We ran HSE06 on the point defect V_O in cubic Y2O3 in Ia-3 and found that its total magnetic moment in charge state +2 is 0 μB, its total magnetic moment in charge state +1 is 1 μB, its total magnetic moment in charge state 0 is 0 μB and its total magnetic moment in charge state -1 is 1 μB.